First-principles data

| compound | space group | case | functional | result | experiment |
|---|---|---|---|---|---|
| hcp Cd | P6_3/mmc | -0.8% uniaxial strain along [0001] | r2SCAN | lowest q = 0 optical phonon frequency ν_opt (minus sign if imaginary) 35.94 cm^-1; phonon-limited in-plane resistivity ρ_ab at 300 K 10.87 μΩ·cm; phonon resistivity ρ_ph parallel to c at T = 300 K 17.37 μΩ·cm; λ_e-ph 0.742; electron mean free path λ (300 K) 10.64 nm | unstrained Cd (P63/mmc): resistivity 6.9 μΩ cm (in the basal plane, heading says room temperature, text says near 0 C); unstrained Cd (hcp, P63/mmc): resistivity 7.79 μΩ cm (along c, 298 K), electron–phonon coupling constant 0.38 |
| hexagonal La2O3 | P-3m1 | at 5 GPa | PBEsol | lowest q = 0 optical phonon frequency ν_opt (minus sign if imaginary) 111.0 cm^-1; lattice thermal conductivity at 300 K, averaged over x, y and z 7.505 W/mK; κ_ph(300 K) perpendicular to the c axis 7.229 W/mK; phonon thermal conductivity along the c-axis at 300 K 8.056 W/mK; average lattice thermal conductivity of the isotopically pure crystal at 300 K 7.507 W/mK | - |